melt-quenched amorphous Ge0.3333O0.6667, holes trapped by the film itself, average over sites / HSE06 (remark: this method failed its lab check; a learned potential made the glass) / transition level above valence band (+2/+1): 0.91 eV / transition level below conduction band (+2/+1): 4.32 eV / transition level above valence band (+1/0): 0.50 eV / transition level below conduction band (+1/0): 4.72 eV / transition level above valence band (+2/0): 0.70 eV / transition level below conduction band (+2/0): 4.52 eV
monoclinic AgCu2SnF8 in C2/m / r2SCAN+U / mean Bader charge (Ag): 0.81 e / mean Bader charge (Cu): 1.16 e / mean Bader charge (Sn): 2.82 e / mean Bader charge (F): -0.74 e